Calculated properties

1. carbon tetrachloride phase III: r2SCAN+rVV10 zz component of the C electric-field-gradient tensor in its principal axis system -0.036 ×10²¹ V/m², C quadrupolar asymmetry parameter ηQ 0.29
2. tetragonal La₂ScRh₄As₃ in P4̄m2: DFT-r2SCAN zz component of the La electric-field-gradient tensor in its principal axis system 4.52 ×10²¹ V/m², La quadrupolar asymmetry parameter ηQ 0.02, unsigned quadrupole coupling constant (QCC) of La 22.5 MHz, highest La NQR frequency 4.83 MHz, zz component of the Sc electric-field-gradient tensor in its principal axis system 1.77 ×10²¹ V/m², Sc quadrupolar asymmetry parameter ηQ 0.00
3. Rb2O2H2SeCl4 in Cmc21: DFT-r2SCAN zz component of the Rb electric-field-gradient tensor in its principal axis system -1.18 ×10²¹ V/m², Rb quadrupolar asymmetry parameter ηQ 0.59, unsigned quadrupole coupling constant (QCC) of Rb 3.80 MHz, highest Rb NQR frequency 2.01 MHz, zz component of the Se electric-field-gradient tensor in its principal axis system -31.8 ×10²¹ V/m², Se quadrupolar asymmetry parameter ηQ 0.01
4. triclinic Cs₂HgZn₂H₆ in P1̄: DFT-r2SCAN zz component of the Cs electric-field-gradient tensor in its principal axis system 0.94 ×10²¹ V/m², Cs quadrupolar asymmetry parameter ηQ 0.91, unsigned quadrupole coupling constant (QCC) of Cs 0.078 MHz, highest Cs NQR frequency 0.015 MHz, zz component of the Zn electric-field-gradient tensor in its principal axis system 11.4 ×10²¹ V/m², Zn quadrupolar asymmetry parameter ηQ 0.62